At the r2SCAN+U level, RaLaCrTiO6 (F-43m) shows a volume of the unit cell of 500.8 Å³, a number of formula units Z of 4 and a volume per atom of 12.52 Å³.
According to GGA-PBE, Rb4SnO3 (P-1) has a volume of the unit cell of 438.6 Å³ and a number of atoms in the cell of 16.